Within r²SCAN shifted to the HSE06 gap, Ba2PrSbO6 [R-3] is found to have a RI at 589 nm (polarization ⊥ c) of 1.98 and a refractive index along the c axis at 589 nm of 1.96.

WOBr4 [I4/m] was studied in r²SCAN shifted to the HSE06 gap + SOC, where its RI at 589 nm (polarization ⊥ c) equals 4.11 and its refractive index along the c axis at 589 nm equals 3.42.

GdMoO4Br [P-1] was studied in r²SCAN shifted to the HSE06 gap, where its n(589 nm) at 5° from the b axis equals 1.99, its index of refraction at 12° to the a-axis for a wavelength of 589 nm equals 2.11 and its n(589 nm) nearly ⊥ ab equals 2.15.

Within r²SCAN+U shifted to the HSE06 gap, Mn4OF6 [P42/nmc] is found to have a RI at 589 nm (polarization ⊥ c) of 1.64 and a refractive index along the c axis at 589 nm of 1.63.

Within r²SCAN+U shifted to the HSE06 gap, CaMnF$_5$ [P2$_1$/c, No. 14] is found to have a refractive index along the c axis at 589 nm of 1.44, a refractive index at 589 nm normal to the bc plane of 1.51 and an index of refraction for b-polarized light (589 nm) of 1.52.

NaCa2EuF8 [I4/mmm] was studied in r²SCAN shifted to the HSE06 gap, where its RI at 589 nm (polarization ⊥ c) equals 1.43 and its refractive index along the c axis at 589 nm equals 1.44.

Within r²SCAN+U shifted to the HSE06 gap, MgFe$_2$Mo$_2$O$_8$Cl$_2$ [C2/m, No. 12] is found to have a refractive index at 21° from [001] at a wavelength of 589 nm of 1.96, an index of refraction for b-polarized light (589 nm) of 2.03 and an index of refraction at 22° to the a-axis for a wavelength of 589 nm of 2.06.

Within r²SCAN+rVV10 shifted to the HSE06 gap, Cs$_2$LaPuSe$_4$ [P2/m, No. 10] is found to have a n(589 nm) nearly ⊥ ab of 2.21, an index of refraction at 3° to the a-axis for a wavelength of 589 nm of 2.37 and an index of refraction for b-polarized light (589 nm) of 2.41.